DFT results

compound; space group; functional; result
Ga2Te3; Cc; the study of doping limits (r²SCAN, against HSE06's band edges); "n-type doping limit below the conduction-band bottom 0.17 eV; p-type doping limit above the valence-band top -0.19 eV; higher doping limit 0.17 eV"
tetragonal Ga2SiSe; I-42d, no. 122; the study of doping limits (r²SCAN+rVV10, against HSE06's band edges); "n-type doping limit below the conduction-band bottom 0.506 eV; p-type doping limit above the valence-band top 0.32 eV"
trigonal Hf2ZrSe6; P-3m1, no. 164; the study of doping limits (r²SCAN+rVV10, against HSE06's band edges); n-type doping limit below the conduction-band bottom -1.98 eV
rhombohedral Nd3ErO6; R-3, no. 148; the study of doping limits (r²SCAN, against HSE06's band edges); "n-type doping limit below the conduction-band bottom 0.10 eV; p-type doping limit above the valence-band top 0.63 eV"
trigonal K3Tl(SeO3)2; P-3, no. 147; the study of doping limits (r²SCAN, against HSE06's band edges); n-type doping limit below the conduction-band bottom 2.65 eV
tetragonal K2ZnGeTe4; I-42m, no. 121; the study of doping limits (r²SCAN, against HSE06's band edges); n-type doping limit below the conduction-band bottom 0.11 eV